{"compound": "Sc3CSb", "space_group": "Pm-3m", "method": "r2SCAN meta-GGA", "cell volume [Å³]": 92.25, "number of formula units Z": 1}
{"compound": "Nb2CN", "space_group": "Amm2", "method": "SOGGA", "conventional cell volume (Z = 6) [Å³]": 276.1, "volume per atom [Å³]": 11.51}